Simulation summary

| Crystal | Symmetry | Theory | C_v(50 K) [J/(mol K)] | C_v(100 K) [J/(mol K)] | C_v(200 K) [J/(mol K)] | C_v(298 K) [J/(mol K)] | C_v(600 K) [J/(mol K)] | C_v(1000 K) [J/(mol K)] |
|---|---|---|---|---|---|---|---|---|
| Bi2AsS2 | C2/m | r2SCAN+rVV10 | 49.5 | 85.5 | 111.5 | 118.5 | 123.0 | 124.0 |
| In2CrS4 | Imma | r2SCAN | 43.4 | 97.3 | 145.6 | 160.3 | 170.8 | 173.6 |
| Ho₃GaS₆ | Cmc2₁, #36 | r2SCAN | 63 | 138 | 207 | 228 | 244 | 247 |
| monolithium phosphate (LiH₂PO₄) | Pna2₁, #33 | r2SCAN | 16.8 | 39.2 | 76.8 | 104.8 | 150.4 | 172.8 |
| CaNiAl₉ | P6₃/mmc, #194 | r2SCAN | 41 | 128 | 218 | 246 | 267 | 272 |
| Ba4Mn3HfO12 | R-3m | r2SCAN+U | 76 | 176 | 320 | 394 | 468 | 486 |
| Sc4TiN4 | I4/m | r2SCAN | 8.1 | 51.3 | 133.2 | 172.8 | 209.7 | 218.7 |
| B2 MgPd | - | r2SCAN | 14.0 | 29.6 | 42.6 | 46.2 | 49.0 | 49.6 |
| LTT Nd₂NiO₄ | - | r2SCAN+U | 27.3 | 69.3 | 121.1 | 144.9 | 165.9 | 171.5 |
| CaZn₇O₈ | P3m1, #156 | r2SCAN | 64 | 146 | 261 | 322 | 376 | 390 |
| Zn₂CrN₃ | Cmc2₁, #36 | r2SCAN | 17.4 | 47.4 | 88.8 | 112.2 | 138.0 | 145.2 |
| Ba₂ErCu₃O₆ | P4/mmm, #123 | r2SCAN | 65 | 140 | 220 | 254 | 286 | 294 |
| Sr3Fe2O5Br2 | I4/mmm | r2SCAN+U+rVV10 | 67 | 145 | 224 | 258 | 287 | 295 |
| MnPt3Se8 | R-3m | r2SCAN+rVV10 | 84 | 190 | 263 | 282 | 295 | 298 |
| briartite (Cu₂FeGeS₄) | - | r2SCAN | 48.0 | 102.4 | 160.0 | 179.2 | 194.4 | 197.6 |
| KGa(SeO₃)₂ | Pnma, #62 | r2SCAN | 41 | 95 | 157 | 191 | 230 | 242 |